Simulation summary

## orthorhombic TlLi$_{2}$ (Cmcm)
DFT (r2SCAN) results
bulk modulus K: 28 GPa

## tetragonal In$_{3}$AgMg$_{12}$ (P4/mmm)
DFT (r2SCAN) results
bulk modulus K: 46 GPa

## orthorhombic V$_{3}$HfB$_{4}$ (Pmm2)
DFT (r2SCAN) results
electron occupation of the 5d subshell per hafnium atom: 3.1
barycentre of the filled part of the Hf 5d band referenced to the Fermi energy: -2.75 eV
electron occupation of the 3d subshell per vanadium atom: 3.9
barycentre of the filled part of the V 3d band referenced to the Fermi energy: -2.07 eV
electron occupation of the 2p subshell per boron atom: 2.6
barycentre of the filled part of the B 2p band referenced to the Fermi energy: -4.13 eV

## monoclinic GaBrI$_{2}$ (C2/m)
r²SCAN+D3(BJ) results
remark: doubtful
directionally averaged hole effective mass (harmonic mean): 1.349 m_0